DFT results

We ran r2SCAN+rVV10 on amorphous Hf54La24Al11Ti11 oxide (remark: a learned potential made the glass) and found that its high-frequency relative permittivity (ε_∞) is 4.22 and its static dielectric constant is 20.6.
When 53.2Ta₂O₅-22.9Bi₂O₃-16.5ZnO-7.3Al₂O₃ glass (mol%) is calculated with r2SCAN+rVV10 (remark: a learned potential made the glass), the high-frequency relative permittivity (ε_∞) is 4.45 and the static dielectric constant is 23.9.